First-principles data

RhSF (P21/c); r²SCAN; electron effective mass me* along the b direction 1.1 m_e; electron effective mass me* at 12° from c 1.2 m_e; effective mass of electrons at an angle of 12° to the normal of the (100) plane 2.3 m_e